Within r2SCAN, Sr2CoSe4 (space group P21/c) is found to have a cell volume (56 atoms) of 1446 Å³. Within PET-OMat-S (machine-learned potential), cubic Mn2FePb (space group F-43m) (remark: not the ground state) is found to have a cell volume (16 atoms) of 248.6 Å³ and a volume per atom of 15.54 Å³.